First-principles data

With HSE06, we obtain for Ru2NiRbO8 (space group C2/m) a computed Eg of 0.00 eV.
With r²SCAN, we obtain for ordered Hf0.5Ti0.5As (space group P-3m1) a Fermi-level DOS including spin-orbit effects of 0.37 per eV per atom.
With r2SCAN+rVV10, we obtain for ordered TiSe0.5S1.5 (space group R-3m) an incompressibility of 38 GPa.
Calculations on the SrMg2Sb2(0001) [P-3m1]/PbClF(001) [P4/nmm] interface with r2SCAN+rVV10 yield a work of interfacial separation of 0.48 J/m², a minimum atom–atom distance between film and substrate of 2.51 Å and an interface dipole barrier of -0.15 eV.
With r²SCAN, we obtain for neutral V_Fe in AlFe6Si (space group P4/mmm) (1b lattice site, (x, y, z) = (0, 0, 0.5), Fe-rich chemical potential limit) a formation energy before relaxation of 1.69 eV and a change in total magnetic moment of -2 μ_B.
Experimentally, ZrB2 (P6/mmm) has a formation enthalpy of -78 kcal/mol (C32, 298 K). Calculations on AlB2-type ZrB2 (space group P6/mmm) with HSE06 (remark: doubtful: it includes the strain energy of another functional's geometry) yield an enthalpy of formation of -1.11 eV per atom.
Calculations on AuAgCs6O2 (space group P-6m2) with vdW-DF-cx yield an electron effective mass m* of 0.45 mₑ.
With HSE06, we obtain for Y2HoN3 (space group P-3m1) (remark: 4f levels left out) a computed Eg of 1.03 eV.
Calculations on Fe2CrCSn (space group P4/mmm) (uniaxial strain ∥ [001]: +1.5%) with PET-OMat-S (machine-learned potential) (remark: without LO-TO splitting) yield an ω_max(Γ) of 586 cm^-1.
With PBEsol, we obtain for Fe17Y2C3 (space group R-3m) a bulk resistivity at room temperature of 94.0 uOhm cm.
Calculations on In2Te2S3 (space group C2/m) with r2SCAN+D4 (remark: doubtful: it includes the strain energy of another functional's geometry) yield an enthalpy of formation of -0.38 eV per atom.
Calculations on HgBiO3 (space group R-3c) with r2SCAN+rVV10 yield a volumetric mass density of 10.38 g/cm3, a decomposition energy (negative if stable) of 72 meV atom⁻¹, a crystal binding energy relative to isolated atoms of 3.18 eV per atom and a D(EF) of 0.29 per eV per atom.
With PBE, we obtain for CdCl2-type manganese dichloride a computed smallest direct band-gap energy Eg,dir of 2.22 eV.
With r²SCAN, we obtain for V5Ge3 (space group I4/mcm) (remark: The state that began with all its spins parallel has lost its moments, and lies 20 meV per spin above this order in r2SCAN, which is far less than parallel spins do in the model. So its spins don't follow the model, and none of these values can be relied on) a Néel temperature TN of 424 K, a mean-field critical temperature of 660 K, an asymptotic Curie temperature of -933 K, an energy width of the spin-wave spectrum of 507 meV and a maximum spin wave speed c_max of 180 km s⁻¹.
With r²SCAN, we obtain for Be4Ni3Co (space group Im-3m) an enthalpy of formation of -0.43 eV per atom.
Calculations on C10H5Cl2NO2 (space group P-1) with r2SCAN+rVV10 yield an elastic stiffness constant C45 of -2.2 GPa, an elastic stiffness constant C46 of -4.1 GPa and an elastic stiffness constant C56 of 2.5 GPa.
Calculations on S_P in Mg2BaP2 (space group P-3m1) with r2SCAN+rVV10 with HSE06 band edges yield a (+/0) donor level above the valence band of 1.76 eV and a (+/0) donor level below the conduction band of 0.03 eV.
With r²SCAN, we obtain for AgNb (space group P4/nmm) an enthalpy of formation of 0.12 eV per atom.
Calculations on Y2Ni2Te (space group P-6m2) with r²SCAN yield a Fermi-level density of states of 0.94 per eV per atom.
Calculations on RhY6O12 (space group R-3) with r²SCAN yield an incompressibility of 153 GPa.
With r²SCAN, we obtain for tetragonal magnesium cobalt hydride (remark: without LO-TO splitting) an ω_max(Γ) of 1971 cm^-1.
With r2SCAN+rVV10, we obtain for C16H15NO2 (space group P1) a convex hull distance ΔE_hull of 173 meV atom⁻¹, a crystal binding energy relative to isolated atoms of 5.10 eV per atom and a volumetric mass density of 1.35 g/cm3.
With r²SCAN, we obtain for MgAu5 (space group P-62m) a CIE L* of 91, a CIELAB red-green coordinate a* of -3, a b* of 21 and a CIELAB chroma of 21.
With r²SCAN, we obtain for Pd2Mg4Ca (space group P4_2/mnm) an atomic volume of 21.0 A^3/atom.